Computed values

We ran SevenNet-l3i5 (machine-learned potential) on V6CrRu (space group Cmmm) and found that its volume of the conventional unit cell is 211.7 Å³ and its number of formula units Z is 2.
We ran PBEsol on dhcp Al (space group P63/mmc) and found that its volume of the conventional unit cell (4 atoms) is 65.24 Å³.
When Li13Ag3 (space group Amm2) is calculated with r2SCAN, the volume of the conventional unit cell is 569.9 Å³ and the number of formula units Z is 2.
We ran PBE on Zr6AgGa2 (space group P-62m) and found that its volume of the conventional unit cell (Z = 1) is 189.5 Å³ and its volume per atom is 21.05 Å³.
When Heusler Ni2ZrGa (space group Fm-3m) is calculated with r2SCAN, the volume of the conventional unit cell is 222.9 Å³ and the number of atoms in the cell is 16.
When AgMnTiTe4 (space group Imma) is calculated with MACE-MPA-0 (machine-learned potential), the volume of the conventional unit cell (Z = 4) is 792.0 Å³.
We ran PBEsol on tantalum metal (space group Im-3m) and found that its volume of the conventional unit cell (2 atoms) is 35.44 Å³.
When InAlF4 (space group P4/mbm) is calculated with HSE06, the volume of the conventional unit cell is 170.0 Å³ and the number of formula units Z is 2.
We ran PET-MAD (a learned potential that was trained on r²SCAN), at its own relaxed structure and not DFT's on B11 TiAu (space group P4/nmm) and found that its volume of the conventional unit cell (Z = 2) is 67.64 Å³.
We ran PBE on α-quartz silicon dioxide and found that its volume of the conventional unit cell is 120.9 Å³ and its number of atoms in the cell is 9.
We ran PBEsol on germanium oxide (space group I41/amd) and found that its volume of the conventional unit cell is 126.2 Å³, its number of formula units Z is 4 and its volume per atom is 10.51 Å³.
We ran LDA on half-Heusler LuPtBi and found that its volume of the conventional unit cell (Z = 4) is 276.4 Å³ and its volume per atom is 23.03 Å³.
We ran r2SCAN on MgAl3Sc2Cd2 (space group Immm) and found that its volume of the conventional unit cell (Z = 2) is 308.8 Å³ and its volume per atom is 19.30 Å³.
When brucite magnesium dihydroxide (space group P-3m1) is calculated with r²SCAN+rVV10, the volume of the conventional unit cell (Z = 1) is 39.25 Å³.
We ran r²SCAN+rVV10 on B2TeF6 (space group P21) and found that its volume of the conventional unit cell is 600.1 Å³ and its number of atoms in the cell is 36.
When Zr5Li (space group P4/mmm) is calculated with PBEsol, the volume of the conventional unit cell is 128.7 Å³, the number of formula units Z is 1 and the volume per atom is 21.45 Å³.
When V2SiO4 (space group Pnma) is calculated with r2SCAN, the volume of the conventional unit cell (28 atoms) is 305.5 Å³.
When Hf3ZrMoWN6 (space group R3) is calculated with r2SCAN, the volume of the conventional unit cell (hexagonal axes) is 408.6 Å³, the number of formula units Z is 3 and the volume per atom is 11.35 Å³.
We ran MACE-MPA-0 (machine-learned potential) on LiCo4PBi2 (space group P4/mmm) and found that its volume of the conventional unit cell is 155.9 Å³, its number of atoms in the cell is 8 and its volume per atom is 19.48 Å³.
We ran PBEsol on rubidium lithium sulfate (space group F-43m) and found that its volume of the conventional unit cell (28 atoms) is 456.1 Å³.
We ran r2SCAN on VWMo (space group C2/m) and found that its volume of the conventional unit cell (Z = 4) is 178.8 Å³.
When MgCdI4 (space group C2/m) is calculated with r²SCAN+D4, the volume of the conventional unit cell (12 atoms) is 430.2 Å³.
We ran r2SCAN on K13S2 (space group R-3) and found that its volume of the conventional unit cell (hexagonal axes, 45 atoms) is 2758 Å³.
When elemental selenium (space group C2/m) is calculated with optB86b-vdW, the volume of the conventional unit cell (6 atoms) is 136.4 Å³.
When V5Se3S (space group Cm) is calculated with PBEsol, the volume of the conventional unit cell (18 atoms) is 267.5 Å³ and the volume per atom is 14.86 Å³.
We ran PBEsol on K6Na6BiP3 (space group Cm) and found that its volume of the conventional unit cell (32 atoms) is 966.5 Å³.
When RbBaPS4 (space group Pnma) is calculated with r²SCAN+rVV10, the volume of the conventional unit cell (Z = 4) is 771.1 Å³ and the volume per atom is 27.54 Å³.
We ran r2SCAN on AlB2-type niobium diboride and found that its volume of the conventional unit cell is 27.68 Å³ and its number of atoms in the cell is 3.
We ran PBE on PdNiSi2 (space group Pmc21) and found that its volume of the conventional unit cell (8 atoms) is 109.0 Å³.
When Tl3ZnCl5 (space group Fm-3m) is calculated with r²SCAN+rVV10, the volume of the conventional unit cell (Z = 8) is 2391 Å³.
When PN4H8Cl (space group Pbcn) is calculated with r²SCAN+rVV10, the volume of the conventional unit cell is 546.6 Å³ and the number of formula units Z is 4.
When Lu2ScInO (space group P4/mmm) is calculated with r²SCAN+rVV10, the volume of the conventional unit cell is 94.30 Å³ and the number of atoms in the cell is 5.